First-principles data

According to r2SCAN with HSE06 band edges, In vacancy in Bi2In4S9 (P-3c1) (site 4d at 1/3 2/3 0.32, in the growth that favours it most) has a formation energy with Fermi level at valence band top (charge +3) of -0.11 eV, a formation energy with Fermi level at valence band top (charge +1) of 0.73 eV, a formation energy with Fermi level at valence band top (charge -1) of 2.13 eV and a formation energy with Fermi level at valence band top (charge -3) of 3.83 eV. According to r2SCAN+rVV10, BiY₆Sb₂Te₃ (C2/m) has an elastic constant (C44) of 69.9 GPa, an elastic constant (C55) of 30.6 GPa, an elastic constant (C66) of 26.5 GPa, an elastic constant (C15) of 19.8 GPa, an elastic constant (C25) of -10.0 GPa and an elastic constant (C35) of -7.7 GPa. According to r2SCAN+rVV10, a-Ti-Zr-O (cation ratio Ti:Zr = 71:29) (remark: a learned potential made the glass) has a harmonic heat capacity (500 K) of 0.713 J/(g K) and a harmonic heat capacity (600 K) of 0.740 J/(g K). At the r2SCAN level, Eu-151 Moessbauer spectrometry of EuCeN₂ (R-3m) shows an isomer shift against EuF3 (Eu) of -5.6 mm/s, a quadrupole coupling (Eu) of -6.66 mm/s, a field gradient Vzz (Eu) of -5.30 ×10²¹ V/m² and a field gradient's asymmetry (Eu) of 0.00. At the r2SCAN+U level, GaAu₂NiO₆ (C2/c) shows a shear modulus of 66.5 GPa, a Young's modulus of 175 GPa, a Poisson ratio of 0.32, a density of 9.12 g/cm³, a hydrostatic bulk modulus of 144 GPa and a universal anisotropy index of 2.8. According to r2SCAN + spin-orbit coupling, hole carriers in Bi₃Mg₃La (R-3) (remark: The undoped crystal's own electrons and holes change the coefficient by 10 μV/K or more up to 10¹⁸ per cm³ at 600 K and up to 10¹⁹ at 900 K, and the second set's often at heavier doping and lower temperature too. Those values hang on the gap, and on giving electrons and holes the same relaxation time. r2SCAN usually makes a gap too narrow. HSE06 gives these bands a gap of 0.48 eV) has a Seebeck coefficient at 900 K (doping 1e+18 per cm³) of 116 μV/K, a Seebeck coefficient at 900 K (doping 1e+19 per cm³) of 246 μV/K, a Seebeck coefficient at 900 K (doping 1e+20 per cm³) of 190 μV/K and a Seebeck coefficient at 900 K (doping 1e+21 per cm³) of 60 μV/K. At the PBEsol level, ZnAgScY (F-43m) shows a bulk modulus of 78 GPa. According to r2SCAN, CrHf3N5 (P-6m2) has a density of 9.32 g/cm³, an energy above competing phases of 304 meV/atom and a cohesive energy of 6.51 eV/atom. According to r2SCAN, zinc-blende BAs has a band edge's slope at 300 K (valence edge at a fixed lattice) of 0.07 meV/K, a band edge's zero point shift (valence edge at a fixed lattice) of 47 meV and a band edge's shift at 300 K (valence edge at a fixed lattice) of 58 meV. At the r2SCAN level, Mo₆CsS₁₂ (P-1) shows a density of 3.68 g/cm³, an energy above competing phases of 80 meV/atom, a cohesive energy of 4.61 eV/atom and a states at Fermi level of 0.31 per eV per atom. At the r2SCAN level, Ni₃Sb₂Te₂ (C2/m) shows an electrons per atom (filled shells, Te 5s) of 1.9, a band centre from the Fermi level (filled shells, Te 5s) of -12.12 eV, an electrons per atom (filled shells, Te 5p) of 4.2 and a band centre from the Fermi level (filled shells, Te 5p) of -4.10 eV. According to r2SCAN shifted to the HSE06 gap, hexagonal CrSi₂ has a refractive index at long wavelengths of 4.54, an electronic permittivity of 20.6, a refractive index at 589 nm of 5.85, a birefringence at long wavelengths of 0.279, a birefringence at 589 nm of 1.545 and an onset of direct absorption at 1 per μm of 1.73 eV. In experiments on CrSi2 (P6222), the electronic permittivity is 30. In experiments on CrSi2 (P6222), the refractive index is 2.458 (at 400 nm, polycrystalline film).